First-principles data

With PBEsol, we obtain for SiSe2 (No. 92) a volume of the conventional unit cell (12 atoms) of 248.5 Å³.
Calculations on the zirconium iron silicide ZrFe6Si6 (No. 191) with MACE-MPA-0 (machine-learned potential) (remark: not the ground state) yield a volume of the conventional unit cell (13 atoms) of 159.1 Å³.
Calculations on the silver rhodium hafnium oxide Ag3RhHfO5 (No. 12) with r2SCAN yield a volume of the conventional unit cell of 588.4 Å³, a number of formula units Z of 4 and a volume per atom of 14.71 Å³.
Calculations on 1T-ZrSe2 (No. 164) with r2SCAN+D3(BJ) yield a volume of the conventional unit cell of 76.53 Å³ and a number of atoms in the cell of 3.
Calculations on TaAs (P63/mmc) with PBE yield a volume of the conventional unit cell (4 atoms) of 70.23 Å³.
Calculations on the cesium potassium sodium telluride CsKNa2Te2 (No. 99) with mBEEF yield a volume of the conventional unit cell of 229.1 Å³ and a number of formula units Z of 1.
With r2SCAN+U, we obtain for the zinc nickel oxide ZnNi3O4 (No. 139) a volume of the conventional unit cell of 148.6 Å³ and a number of formula units Z of 2.
Calculations on the tungsten germanide WGe2 (No. 139) with HSE06 yield a volume of the conventional unit cell (6 atoms) of 89.63 Å³.
With SevenNet-l3i5 (machine-learned potential), we obtain for LuNiAl2 (Cmcm) a volume of the conventional unit cell (16 atoms) of 273.4 Å³.
With r2SCAN, we obtain for the Pr-Pd-Ag compound PrPd4Ag (No. 123) a volume of the conventional unit cell (Z = 2) of 211.9 Å³.
Calculations on Co2LaBC (No. 107) with PBEsol yield a volume of the conventional unit cell of 122.9 Å³ and a number of atoms in the cell of 10.
With r2SCAN, we obtain for LuGdO2Se (No. 64) a volume of the conventional unit cell (40 atoms) of 697.2 Å³.
Calculations on the zirconium titanium silicide Zr3Ti2Si3 (No. 63) with PET-OMat-S (machine-learned potential) yield a volume of the conventional unit cell (32 atoms) of 575.3 Å³ and a volume per atom of 17.98 Å³.
Calculations on ordered In0.5Ga1.5NAs (No. 35) with r2SCAN yield a volume of the conventional unit cell of 281.9 Å³, a number of atoms in the cell of 16 and a volume per atom of 17.62 Å³.
With HSE06+D3, we obtain for In4Ba5Te4S7 (No. 44) a volume of the conventional unit cell (40 atoms) of 1208 Å³.
With r2SCAN, we obtain for the zinc cobalt nitride Zn2Co2N (No. 123) a volume of the conventional unit cell (5 atoms) of 55.15 Å³.
Calculations on the lithium cobalt manganese sulfide LiCoMn2S4 (No. 121) with r2SCAN yield a volume of the conventional unit cell of 316.2 Å³ and a number of formula units Z of 2.
Calculations on the Ba-Pt-Al compound BaPt3Al2 (No. 191) with r2SCAN yield a volume of the conventional unit cell of 114.1 Å³ and a number of atoms in the cell of 6.
With r2SCAN, we obtain for the potassium strontium niobium oxide KSr2Nb3O10 (No. 123) a volume of the conventional unit cell (16 atoms) of 233.8 Å³.
Calculations on the Ho-Ni-Al compound HoNiAl (No. 189) with r2SCAN yield a volume of the conventional unit cell of 158.7 Å³ and a number of formula units Z of 3.
With rVV10, we obtain for the lead palladium hafnium oxide PbPdHfO4 (No. 107) a volume of the conventional unit cell (14 atoms) of 200.6 Å³.
Calculations on the La-Th-Al compound LaThAl3 (No. 63) with r2SCAN yield a volume of the conventional unit cell (20 atoms) of 519.4 Å³.
With optB86b-vdW, we obtain for ScTaS4 (P2/m) a volume of the conventional unit cell of 124.9 Å³ and a number of formula units Z of 1.
With r2SCAN, we obtain for the rubidium tungsten oxide Rb4WO5 (No. 5) a volume of the conventional unit cell of 409.2 Å³ and a number of atoms in the cell of 20.